Compound  Space group  Method  Result
IrRh2  P-3m1  GGA-PBE  volume of the unit cell (Z = 1) 42.71 Å³
Ir8Mn  I4/mmm  r2SCAN meta-GGA  conventional cell volume (Z = 2) 253.5 Å³
Co5CuTa6  Immm  GGA-PBEsol  unit cell volume 340.8 Å³; number of formula units Z 2
Br2C2Cd  P-3m1  r2SCAN+D4  cell volume V 335.7 Å³; number of formula units Z 3; volume per atom 22.38 Å³
Al2C2Ti3V  P3m1  r2SCAN meta-GGA  unit-cell volume 106.3 Å³; number of atoms in the cell 8
zinc tetraphosphide  P41212  r2SCAN+rVV10  volume of the unit cell (20 atoms) 361.8 Å³; volume per atom 18.09 Å³
Hf2Rh  I4/mcm  r2SCAN meta-GGA  volume of the unit cell 232.0 Å³; number of formula units Z 4
CoGa2KMnP  P4/nmm  r2SCAN meta-GGA  unit cell volume (12 atoms) 247.4 Å³; volume per atom 20.62 Å³